Computed values

r2SCAN+rVV10 predicts that the (100) face of orthorhombic Ag2Te3 (space group Fdd2) has a surface energy of 0.26 J/m².
mBEEF predicts that the (110) face of monoclinic Hf4NO (space group P21/c) (9.3 Å slab) (remark: doubtful: it includes the strain energy of another functional's geometry) has a surface energy of 2.15 J/m².
r2SCAN+rVV10 gives the (0001) face of trigonal Sc9In3N2 (space group P-3m1) a surface energy of 1.36 J/m².
r2SCAN+rVV10 gives the (210) surface of MgTe (space group F-43m) (ending in half a plane of Mg over Te) a surface energy of 0.72 J/m².
r2SCAN+rVV10 predicts that the (001) surface of Na4CoO3 (space group Cc) has a surface energy of 0.70 J/m².
r2SCAN+D3(BJ) gives the (010) surface of CaZrO3 (space group Cmcm) (15.5 Å film) a surface energy of 1.98 J/m².
r2SCAN+rVV10 gives the (111) face of polar orthorhombic hafnium oxide (space group Pca21) (remark: may be polar) a surface energy of 1.91 J/m².
r2SCAN+U gives the (100) face of monoclinic nickel ultraphosphate (space group P21/c) (terminated by O over P) a surface energy of 0.31 J/m².
r2SCAN+rVV10 gives the (10-1) face of triclinic nitrosonium hexafluorophosphate (space group P1) a surface energy of 0.18 J/m².
r2SCAN meta-GGA gives the (100) face of cubic sodium hexafluoroniobate (space group Fm-3m) a surface energy of 0.12 J/m².
r2SCAN meta-GGA predicts that the (010) face of orthorhombic V5SiC2 (space group Immm) has a surface energy of 2.90 J/m².
LDA+SOC gives the (110) face of cubic CeCu2In (space group Fm-3m) (4.7 Å slab) (remark: doubtful: it includes the strain energy of another functional's geometry) a surface energy of 1.37 J/m².
SOGGA gives the (010) surface of RbSbF3Br (space group P-1) (13.6 Å film) (remark: doubtful: it includes the strain energy of another functional's geometry) a surface energy of 0.16 J/m².
r2SCAN meta-GGA predicts that the (0001) face of hexagonal Hf3Al (space group P63/mmc) has a surface energy of 1.96 J/m².
r2SCAN meta-GGA predicts that the (10-11) face of rhombohedral Y4RhIr2 (space group R-3m) (terminated by Y over Ir, Y and Rh) has a surface energy of 1.46 J/m².
r2SCAN meta-GGA predicts that the (0001) face of hexagonal GdZnGe (space group P63/mmc) has a surface energy of 1.46 J/m².
r2SCAN meta-GGA gives the (0001) face of rhombohedral Y3MgZn4 (space group R-3m) (terminated by a half layer of Mg over Zn) a surface energy of 1.19 J/m².
r2SCAN meta-GGA predicts that the (100) face of monoclinic Li2Ba4SrGa2P4H2S2 (space group P21/c) has a surface energy of 0.28 J/m².
SevenNet-0 (machine-learned potential) predicts that the (11-20) face of trigonal Cs2LiCrBr6 (space group P-3m1) (11.2 Å slab) has a surface energy of 0.09 J/m².
r2SCAN meta-GGA gives the (103) face of tetragonal TbCo2Si2 (space group I4/mmm) (terminated by Co over Si) a surface energy of 1.93 J/m².
r2SCAN meta-GGA gives the (010) face of orthorhombic La3Fe2Sb6 (space group Cmme) a surface energy of 0.59 J/m².
r2SCAN meta-GGA predicts that the (110) face of cubic Co2ZrAl (space group Fm-3m) has a surface energy of 2.22 J/m².
r2SCAN meta-GGA predicts that the (001) face of orthorhombic Ti2B3 (space group Cmcm) (terminated by Ti2B3 over Ti2B3) has a surface energy of 3.78 J/m².
r2SCAN meta-GGA predicts that the (112) face of tetragonal dizirconium silicide (space group I4/mcm) has a surface energy of 2.15 J/m².
r2SCAN meta-GGA gives the (012) face of orthorhombic TiMo3 (space group Immm) a surface energy of 3.19 J/m².
r2SCAN meta-GGA predicts that the (010) face of orthorhombic Ti2Ga5 (space group Cmcm) has a surface energy of 1.33 J/m².
r2SCAN meta-GGA predicts that the (111) face of orthorhombic PrRu2B2 (space group Fddd) has a surface energy of 1.72 J/m².
r2SCAN meta-GGA predicts that the (102) face of tetragonal Cu2GaAlTe4 (space group I-4) has a surface energy of 0.43 J/m².
r2SCAN+rVV10 predicts that the (101) face of tetragonal Mg4Hg11CoS16 (space group I-42m) (remark: perhaps lowered by a distortion) has a surface energy of 0.66 J/m².
r2SCAN meta-GGA gives the (10-11) face of rhombohedral V9Mn8Fe2 (space group R-3m) a surface energy of 2.43 J/m².
DFT (PBEsol) gives the (100) face of tetragonal MgLaY (space group I4mm) (9.4 Å slab) a surface energy of 0.94 J/m².
r2SCAN meta-GGA gives the (100) face of tetragonal FeCuAl (space group P4/nmm) (7.3 Å slab) a surface energy of 2.01 J/m².